First-principles data

1. orthorhombic ZrFe2BC (Cmcm): DFT-r2SCAN unit cell volume (Z = 4) 219.4 Å³
2. triclinic VCr3Se3S3 (P1): HISS (remark: not the ground state) unit cell volume (Z = 1) 190.8 Å³
3. monoclinic Sr2Ge2As3Cl3 (Cm): DFT-PBE unit cell volume (Z = 2) 560.0 Å³
4. orthorhombic AsO2 (Pnma): HSE06+D3 unit cell volume (Z = 8) 321.4 Å³
5. CdZn2BeS4 (Pmn21): DFT-r2SCAN unit cell volume 309.6 Å³, number of atoms in the cell 16, volume per atom 19.35 Å³
6. orthorhombic La2Pt2Al (Immm): DFT-r2SCAN unit cell volume 231.5 Å³, number of formula units Z 2
7. tetragonal BaCaPb (P4/nmm): r2SCAN+rVV10 unit cell volume 234.2 Å³, number of formula units Z 2
8. tetragonal V8Tc (I4/mmm): DFT-r2SCAN unit cell volume 239.4 Å³, number of formula units Z 2, volume per atom 13.30 Å³
9. trigonal BaFeGaO4 (P321): r2SCAN+U unit cell volume (14 atoms) 226.1 Å³
10. MnF2 (P42/nmc): r2SCAN+U unit cell volume 70.26 Å³, number of formula units Z 2, volume per atom 11.71 Å³
11. orthorhombic CdHg4Se3STe (C222_1): PET-MAD-S 1.6 (machine-learned potential) unit cell volume 1197 Å³, number of formula units Z 4
12. triclinic Cu8Mg16PdIn7Se32 (P1): r2SCAN+rVV10 unit cell volume 1599 Å³, number of formula units Z 1
13. cubic Li2PtSn (F-43m): DFT-PBEsol unit cell volume (Z = 4) 247.0 Å³, volume per atom 15.44 Å³
14. triclinic C18H20N8NiO2 (P-1): r2SCAN+rVV10 unit cell volume 445.4 Å³, number of atoms in the cell 49, volume per atom 9.090 Å³
15. Zn7In2As2Se7 (F222): DFT-r2SCAN unit cell volume (Z = 4) 1732 Å³
16. rhombohedral TaSe2H (R3m): rev-vdW-DF2 unit cell volume (hexagonal axes, Z = 3) 203.2 Å³
17. monoclinic Ba3Ta2Se9 (P2_1/c): r2SCAN+rVV10 unit cell volume (56 atoms) 1594 Å³
18. hexagonal La2YScO6 (P-6m2): DFT-HSE06 unit cell volume 195.1 Å³, number of atoms in the cell 10
19. orthorhombic Sr2Pt2SbAs3 (Amm2): DFT-r2SCAN unit cell volume (16 atoms) 375.5 Å³, volume per atom 23.47 Å³
20. cubic PrN (Fm-3m): DFT-r2SCAN unit cell volume (8 atoms) 128.9 Å³
21. monoclinic Nb2W2Se7Te (Cm): PBE+D3(BJ) unit cell volume 503.4 Å³, number of formula units Z 2, volume per atom 20.97 Å³
22. monoclinic Na3LiC2O6 (Cm): MACE-MPA-0 (machine-learned potential) unit cell volume 297.9 Å³, number of formula units Z 2
23. cubic CaY7 (Fm-3m): DFT-r2SCAN unit cell volume 1111 Å³, number of formula units Z 4
24. monoclinic HfTa2Te6 (C2/m): r2SCAN+D4 unit cell volume 514.3 Å³, number of formula units Z 2
25. MgLiCuZn (F-43m): DFT-HSE06 unit cell volume 248.6 Å³, number of atoms in the cell 16
26. orthorhombic Al3B5Si (Amm2): DFT-PBE unit cell volume 182.4 Å³, number of atoms in the cell 18
27. tetragonal Ti2NiB2 (P4/mbm): DFT-r2SCAN unit cell volume 103.4 Å³, number of formula units Z 2, volume per atom 10.34 Å³
28. NbW3S5Se3 (Pm): PBE+D3(BJ) unit cell volume (12 atoms) 222.7 Å³
29. tetragonal Zr2PtAu (P4/mmm): DFT-PBEsol unit cell volume (Z = 1) 73.19 Å³, volume per atom 18.30 Å³
30. rhombohedral SrMgS2O8 (R-3): DFT-r2SCAN unit cell volume (hexagonal axes, 36 atoms) 422.9 Å³
31. monoclinic Li5CuCl6 (C2/m): DFT (LDA) unit cell volume 367.0 Å³, number of formula units Z 2, volume per atom 15.29 Å³
32. orthorhombic ordered Nb0.5Ta1.5Si (Fmm2): DFT-HSE06 unit cell volume (24 atoms) 384.9 Å³, volume per atom 16.04 Å³